Computed values

crystal & space group & theory & result \\
\hline
K2NbBr2I4 & C2/m, #12 & r²SCAN & volume of the conventional unit cell 679.7 Å³; number of atoms in the cell 18; volume per atom 37.76 Å³ \\
LiCu2 & I4/mmm, #139 & r²SCAN & volume of the conventional unit cell (Z = 2) 72.84 Å³; volume per atom 12.14 Å³ \\
CuAl & P63/mmc & r²SCAN & volume of the conventional unit cell (Z = 2) 61.88 Å³; volume per atom 15.47 Å³ \\
MgHf2C & R-3m, #166 & r²SCAN & volume of the conventional unit cell (hexagonal axes) 216.4 Å³; number of formula units Z 3 \\
AlB7P8 & Pmm2, #25 & rev-vdW-DF2 & volume of the conventional unit cell (Z = 1) 269.8 Å³ \\
Ca3NiTcO6 & R-3c, #167 & r²SCAN & volume of the conventional unit cell (hexagonal axes) 800.6 Å³; number of atoms in the cell 66 \\
Nb2Pd & P4/nmm & r²SCAN & volume of the conventional unit cell 102.0 Å³; number of atoms in the cell 6 \\
Sn5STe4 & I4/mmm, #139 & AM05 & volume of the conventional unit cell 606.3 Å³; number of formula units Z 2; volume per atom 30.31 Å³ \\
Fe5Ni6Ge & Immm & r²SCAN & volume of the conventional unit cell 271.2 Å³; number of formula units Z 2 \\
ZrTaMo2 & Fm-3m, #225 & PET-OMAD-S (machine-learned potential) & volume of the conventional unit cell (Z = 4) 272.6 Å³; volume per atom 17.04 Å³ \\
PtZn2 & P-3m1, #164 & PBEsol & volume of the conventional unit cell 43.14 Å³; number of formula units Z 1; volume per atom 14.38 Å³ \\
PdCuGa2 & P4/mmm & PBEsol & volume of the conventional unit cell (Z = 1) 55.26 Å³ \\
TmAgSn2Te4 & Cmmm, #65 & HSEsol & volume of the conventional unit cell (16 atoms) 468.6 Å³; volume per atom 29.29 Å³ \\
reidite (ZrSiO4) & - & LAK & volume of the conventional unit cell (24 atoms) 241.5 Å³; volume per atom 10.06 Å³ \\
SrCa4Mg2 & Cmmm, #65 & r²SCAN & volume of the conventional unit cell 548.9 Å³; number of atoms in the cell 14; volume per atom 39.21 Å³ \\
SnSe & I4/mmm & LDA & volume of the conventional unit cell 104.6 Å³; number of formula units Z 2 \\
Sr5Ni2BiO10 & I4/mmm, #139 & PBE+U & volume of the conventional unit cell (36 atoms) 519.8 Å³ \\
BaLa2Cu & R-3m, #166 & r²SCAN & volume of the conventional unit cell (hexagonal axes) 462.6 Å³; number of atoms in the cell 12 \\
WCl4 & C2/m & vdW-DF3-opt2 & volume of the conventional unit cell 454.2 Å³; number of formula units Z 4 \\
Pd2CuSn & P4/mmm, #123 & PBEsol & volume of the conventional unit cell (8 atoms) 120.9 Å³ \\
Os2IrAl4 & I4/mmm, #139 & r²SCAN & volume of the conventional unit cell 190.1 Å³; number of atoms in the cell 14 \\
PdIn & Pm-3m, #221 & r²SCAN & volume of the conventional unit cell 34.86 Å³; number of atoms in the cell 2 \\
CdZn3Se4 & P-43m, #215 & HSE06 & volume of the conventional unit cell 196.2 Å³; number of formula units Z 1 \\
LiV2F7 & C2221, #20 & r2SCAN+rVV10 & volume of the conventional unit cell (Z = 4) 437.2 Å³ \\